Computed values

formula & symmetry & case & theory & band gap (+) or band overlap (−) of the band structure used, in HSE06 with SOC [eV] \\
\hline
ordered CdTe$_{0.2}$S$_{0.8}$ & I$\bar{4}$, tetragonal & temperature: 600, bands: hse06, doping: 19 & r²SCAN's bands fitted to HSE06's (with spin-orbit coupling) & 1.79 \\